First-principles data

Calculations on Cr2PdAg2S6 (space group C2/m) with r2SCAN and HSE06 yield an optical permittivity ε_opt of 8.20, an ε_ionic of 1.56, an optical index n of 2.86, an optical birefringence of 0.511, a sub-bandgap reflectance of 0.233 and an electronic polarizability αe of 37.9 Å³ per formula unit.

Calculations on PdTl2Cl4 (space group P4/mmm) with r2SCAN and r2SCAN+rVV10 yield an optical permittivity ε_opt of 3.81, an ε_ionic of 6.23, an optical index n of 1.95, an optical birefringence of 0.083, a sub-bandgap reflectance of 0.104 and an electronic polarizability αe of 23.9 Å³ per formula unit.